Task: estimate the r2SCAN+rVV10 result for an InP(110)/GdAlO3(100) junction.
Answer: interface separation energy 0.75 J/m2, shortest film–substrate distance 1.69 Å and interface dipole potential step ΔV 0.60 eV

Task: estimate the r2SCAN+rVV10 result for Tl(0001)/zircon-structured HfSiO4(101) (remark: this method failed a lab check: a work of adhesion's change between two substrates).
Answer: work of interfacial separation per unit area 0.730 J/m2, work of adhesion Wad (at most 2γ_metal) 0.730 J/m2 and θc 56.2 degrees

Q: What does r2SCAN+rVV10 give for a LuPd(110)/Ca3WO6(10-1) junction (remark: this method failed a lab check: work of separation)?
A: The interface separation energy is 2.20 J/m2.

Task: estimate the r2SCAN+rVV10 result for a ZnO2H2(010)/AgCoO2(0001) junction.
Answer: interface separation energy 1.02 J/m2, shortest film–substrate distance 2.11 Å and interface dipole potential step ΔV 0.779 eV

Task: estimate the r2SCAN+rVV10 result for a Ba2BiSbO6(10-11)/AlP(110) junction.
Answer: interface separation energy 0.80 J/m2, shortest film–substrate distance 1.75 Å and interface dipole potential step ΔV -1.95 eV

Q: What does r2SCAN+rVV10 give for P63/mmc Ti3AlC2(0001) on P-3m1 PtSe2(0001)?
A: The interface separation energy is 2.97 J/m2, the shortest film–substrate distance is 2.43 Å and the ΔΦ (Ti3AlC2 relative to PtSe2) is -0.18 eV.

Task: estimate the r2SCAN+rVV10 result for P-3m1 Ge2Sb2Te5(0001) on R3m MoS2(0001).
Answer: interface separation energy 0.285 J/m2, shortest film–substrate distance 3.57 Å and interface dipole potential step ΔV -0.189 eV

Task: estimate the r2SCAN+rVV10 result for a Cs2PbCl6(110)/AgLaOS(102) junction.
Answer: interface separation energy 0.710 J/m2, shortest film–substrate distance 2.42 Å and interface dipole potential step ΔV 1.37 eV

Q: What does r2SCAN+rVV10 give for V(110) on Ta2O5(111) (B-type pentoxide structure) (remark: this method failed a lab check: a work of adhesion's change between two substrates)?
A: The work of interfacial separation per unit area is 2.80 J/m2, the work of adhesion Wad (at most 2γ_metal) is 2.80 J/m2 and the θc is 92 degrees.

Task: estimate the r2SCAN+rVV10 result for a Ba2Nb5O9(001)/V3B2(100) junction.
Answer: interface separation energy 3.19 J/m2, shortest film–substrate distance 1.93 Å and ΔΦ (Ba2Nb5O9 relative to V3B2) -0.611 eV

Q: What does r2SCAN+rVV10 give for a Ru(0001)/Ba2NF(0001) junction (remark: this method failed a lab check: work of separation)?
A: The interface separation energy is 1.04 J/m2.

Q: What does r2SCAN+rVV10 give for a BaSb2O6(11-20)/AlInAs2(001) [zincblende (100)] junction?
A: The interface separation energy is 0.77 J/m2, the shortest film–substrate distance is 2.13 Å and the interface dipole potential step ΔV is 0.08 eV.

Q: What does r2SCAN+rVV10 give for Sb(0001)/X1 oxyorthosilicate-structured La2SiO5(−101) (remark: this method failed a lab check: a work of adhesion's change between two substrates)?
A: The work of interfacial separation per unit area is 0.35 J/m2, the work of adhesion Wad (at most 2γ_metal) is 0.35 J/m2 and the θc is 80 degrees.

Q: What does r2SCAN+rVV10 give for a ScAlN2(100) [wurtzite (11-20)]/OsP2(001) junction?
A: The interface separation energy is 2.42 J/m2, the shortest film–substrate distance is 1.73 Å and the interface dipole potential step ΔV is -3.41 eV.

Q: What does r2SCAN+rVV10 give for a Sr2PdO3(001)/trigonal La2O3(0001) junction?
A: The interface separation energy is 1.02 J/m2, the shortest film–substrate distance is 2.48 Å and the interface dipole potential step ΔV is -1.85 eV.

Q: What does r2SCAN+rVV10 give for a ScS(100)/SiSe2(010) junction (remark: this method failed a lab check: work of separation)?
A: The interface separation energy is 0.38 J/m2.